With r2SCAN, we obtain for CaYAgAl (space group F-43m) a L* value of 72, an a* value of 2, a b* of -3 and a CIELAB chroma C* of 3.

Calculations on Ba2Au4In2Ga (space group I4/mmm) with r2SCAN yield a L* value of 79, an a* value of 5, a b* of 5 and a CIELAB chroma C* of 7.

With r2SCAN, we obtain for Tb5NiPb3 (space group P63/mcm) a L* value of 73, an a* value of 2, a b* of -6 and a CIELAB chroma C* of 6.

Calculations on ScHf4N5 (space group R-3m) with r2SCAN yield a L* value of 97, an a* value of -3, a b* of 11 and a CIELAB chroma C* of 11.

Calculations on Ca2Ni3Sn2 (space group Pmma) with r2SCAN yield a L* value of 78, an a* value of -3, a b* of 5 and a CIELAB chroma C* of 6.

Calculations on SrLa4Y3Te8 (space group R-3m) with r2SCAN+rVV10 yield a L* value of 47, an a* value of 23, a b* of 7 and a CIELAB chroma C* of 24.

With r2SCAN, we obtain for MgAg4 (space group Immm) a L* value of 94, an a* value of 0.00, a b* of 6 and a CIELAB chroma C* of 6.

With r2SCAN, we obtain for Y3Pd20Ge6 (space group Fm-3m) a L* value of 73, an a* value of 6, a b* of -2 and a CIELAB chroma C* of 6.

Calculations on AgZn4 (space group Immm) with r2SCAN yield a L* value of 92, an a* value of 0.00, a b* of 3 and a CIELAB chroma C* of 3.

With r2SCAN, we obtain for LaCu2Al (space group R-3m) a L* value of 78, an a* value of 5, a b* of 6 and a CIELAB chroma C* of 8.

With r2SCAN, we obtain for Ca2MgGa3 (space group Cm) a L* value of 82, an a* value of -1, a b* of 0.00 and a CIELAB chroma C* of 1.

Calculations on La2GeSb (space group Cmcm) with r2SCAN+rVV10 yield a L* value of 70, an a* value of 1, a b* of -2 and a CIELAB chroma C* of 2.

Calculations on BaAuIn6 (space group P4/mmm) with r2SCAN yield a L* value of 83, an a* value of -1, a b* of -2 and a CIELAB chroma C* of 2.

Calculations on La4Zn (space group I4/mmm) with r2SCAN yield a L* value of 84, an a* value of 0.00, a b* of -3 and a CIELAB chroma C* of 3.

Calculations on CoMn5S8 (space group F-43m) with r2SCAN yield a L* value of 64, an a* value of -3, a b* of 2 and a CIELAB chroma C* of 3.

With r2SCAN, we obtain for CuAu2ZnGa (space group P21/m) a L* value of 87, an a* value of 1, a b* of 3 and a CIELAB chroma C* of 3.

With r2SCAN, we obtain for YPS (space group Pnma) a L* value of 66, an a* value of 0.00, a b* of -2 and a CIELAB chroma C* of 2.

With r2SCAN, we obtain for Ni5Ir (space group P-62m) a L* value of 86, an a* value of 0.00, a b* of 1 and a CIELAB chroma C* of 1.

Calculations on TaNiAu2 (space group P4mm) with r2SCAN yield a L* value of 82, an a* value of 2, a b* of 15 and a CIELAB chroma C* of 16.

With r2SCAN, we obtain for WPt6Au (space group P4/mmm) a L* value of 87, an a* value of 0.00, a b* of 1 and a CIELAB chroma C* of 1.

With r2SCAN, we obtain for Cu4Zn3Al (space group I4/mmm) a L* value of 72, an a* value of 6, a b* of -11 and a CIELAB chroma C* of 13.

Calculations on Nb2Co2Pt (space group P4/mbm) with r2SCAN yield a L* value of 79, an a* value of 2, a b* of -2 and a CIELAB chroma C* of 3.

Calculations on Sc3Mg3Pd2Pt (space group P-62m) with r2SCAN yield a L* value of 79, an a* value of 2, a b* of 10 and a CIELAB chroma C* of 10.

Calculations on CoPd7 (space group I4/mmm) with r2SCAN yield a L* value of 87, an a* value of 1, a b* of 3 and a CIELAB chroma C* of 3.

With r2SCAN+rVV10, we obtain for Hg2UF6 (space group P-31m) a L* value of 37, an a* value of -1, a b* of -19 and a CIELAB chroma C* of 19.

With r2SCAN, we obtain for La3Pt8Ga (space group R3m) a L* value of 78, an a* value of -2, a b* of 1 and a CIELAB chroma C* of 2.

With r2SCAN, we obtain for AgSb2As (space group P4mm) a L* value of 93, an a* value of -3, a b* of 7 and a CIELAB chroma C* of 7.

With r2SCAN, we obtain for MnGe (space group P63/mmc) a L* value of 76, an a* value of -2, a b* of 1 and a CIELAB chroma C* of 2.

Calculations on Ca3Ni6Zn2 (space group Im-3m) with r2SCAN yield a L* value of 81, an a* value of -2, a b* of 1 and a CIELAB chroma C* of 2.

With r2SCAN, we obtain for Hf2AlGe3 (space group Amm2) a L* value of 77, an a* value of -1, a b* of 0.00 and a CIELAB chroma C* of 1.

With r2SCAN, we obtain for LaNiAg2 (space group Cmcm) a L* value of 78, an a* value of 0.00, a b* of 5 and a CIELAB chroma C* of 5.

Calculations on CaIn4 (space group Imma) with r2SCAN yield a L* value of 92, an a* value of 0.00, a b* of 2 and a CIELAB chroma C* of 2.